Computed values

Task: estimate the GGA-PBEsol result for intermetallic CoMn [Pnma, no. 62].
Answer: volume 10.0 Å³ per atom